crystal; symmetry; functional; computed band gap [eV]
Bi6SiTe10; R-3m, #166; r²SCAN+rVV10; 0.74